Q: What does r2SCAN-L give for KNp2Se6 [Immm, No. 71] (remark: another spin order may be lower)?
A: The magnetic moment is 6.39 μB/formula unit.

Q: What does r2SCAN meta-GGA give for NbVAs2Te2 [C2/c, No. 15] (remark: another spin order may be lower)?
A: The total spin moment per formula unit is 1.63 μB.